When rhombohedral LaUO4 (R-3m, no. 166) is calculated with DFT-HSE06, the computed VBM–CBM gap is 2.8 eV.
We ran DFT (LDA) on hexagonal BI3 (P63/m, no. 176) (at 8 GPa) and found that its computed VBM–CBM gap is 1.4 eV.
We ran DFT-HSE06 on NbBr2Cl2 (Immm) and found that its computed VBM–CBM gap is 2.0 eV.
We ran DFT-r2SCAN on orthorhombic Ir2SnSi (Pmmn, no. 59) and found that its computed VBM–CBM gap is 0.0 eV.
We ran DFT-r2SCAN on tetragonal Sc2Ru5B2As (P4/mbm, no. 127) and found that its computed VBM–CBM gap is 0.0 eV.
We ran DFT-HSE06 on rhombohedral ThH2I2 (R-3m, no. 166) and found that its computed VBM–CBM gap is 3.0 eV.
When ZrCuGa (P63/mmc) is calculated with OFR2, the computed VBM–CBM gap is 0.0 eV.
We ran DFT-HSE06 on rhombohedral W2CoCuAl4 (R-3m, no. 166) and found that its computed VBM–CBM gap is 0.0 eV.
We ran DFT-r2SCAN on rhombohedral Y3CmZr4O14 (R-3m, no. 166) and found that its computed VBM–CBM gap is 2.6 eV.
We ran PBEsol+DMFT on tetragonal VPdN2 (I-42d, no. 122) (lattice parameters set to MnPdN2 values) and found that its computed VBM–CBM gap is 0.0 eV.
We ran DFT-HSE06 on the (110) surface of Zr4RuRh (P4/mmm) (4.6 Å film) and found that its computed VBM–CBM gap is 0.0 eV.
We ran r²SCAN+U on monoclinic Ca2MnVO7 (Cm, no. 8) and found that its computed VBM–CBM gap is 2.0 eV.
We ran r²SCANh on orthorhombic MgBeSnPbP4 (Aem2, no. 39) and found that its computed VBM–CBM gap is 1.0 eV.
When orthorhombic VNb (Pmm2, no. 25) is calculated with HISS (remark: doubtful: it relaxed to a cell whose proportions differ from the given one's by over 8%), the computed VBM–CBM gap is 0.0 eV.
We ran DFT-r2SCAN on In5GaSb6 (P-4m2) and found that its computed VBM–CBM gap is 0.0 eV.
We ran DFT-PBEsol on Mo3Sb7 (Im-3m) (+2% uniaxial strain along [001], other dimensions held) and found that its computed VBM–CBM gap is 0.0 eV.